Computed values

crystal  space group  theory  conventional cell volume [Å³]  number of formula units Z  volume per atom [Å³]
InPd₆Te  P4/mmm, tetragonal  SevenNet-l3i5 (machine-learned potential)  134.9  1  16.86